First-principles data

[r2SCAN+rVV10 with HSE06 band edges] SiO2(110) [I-42d]/cubic LaAlO3(110) interface: valence-band edge of SiO2 above that of LaAlO3 = -1.91 eV, conduction-band edge of SiO2 above that of LaAlO3 = 1.05 eV [observed: the interface of SiO2 with LaAlO3: valence band offset = 2.5 eV (LaAlO3's edge is the higher)]
[r2SCAN+rVV10 with HSE06 band edges] trigonal La2O3(01-11)/trigonal Ge2Sb2Te5(0001) interface: valence-band edge of La2O3 above that of Ge2Sb2Te5 = -1.58 eV, conduction-band edge of La2O3 above that of Ge2Sb2Te5 = 3.36 eV